[r2SCAN] BGe₃Ta₅ (space group P6₃/mcm): hull distance = 12 meV per atom, cohesive energy = 6.90 eV atom⁻¹, Fermi-level density of states = 0.43 per eV per atom, bare Sommerfeld coefficient = 9.09 mJ/(mol K²), density = 13.81 g/cm^3, DFT+SOC formation energy = -0.502 eV atom⁻¹
[r2SCAN] CaPd4Ga6 (space group P-6m2): hull distance = 54 meV per atom, cohesive energy = 3.83 eV atom⁻¹, Fermi-level density of states = 0.31 per eV per atom, bare Sommerfeld coefficient = 8.0 mJ/(mol K²), density = 7.86 g/cm^3